Simulation summary

Task: estimate the r²SCAN+rVV10 result for the rhombohedral SnSb₂Te₄(0001)/monoclinic Ta₂O₅(100) interface.
Answer: work of interfacial separation 0.29 J m⁻², shortest interfacial contact distance 3.12 Å and interfacial dipole -0.09 eV